Computed values

G0W0@r²SCAN predicts that Sr2AlNbO6 (Fm-3m) has a calculated G0W0 band gap of 5.12 eV.
G0W0@r²SCAN gives Ba6BiAl(BO3)6 (P-3m1) a calculated G0W0 band gap of 5.15 eV.
G0W0@r²SCAN gives MgGaO(BO3) (Pnma) a calculated G0W0 band gap of 6.60 eV.
G0W0@r²SCAN predicts that SrSiO3 (P-1) has a calculated G0W0 band gap of 7.62 eV.
G0W0@r²SCAN predicts that ScSbO4 (P2/c) has a calculated G0W0 band gap of 4.58 eV.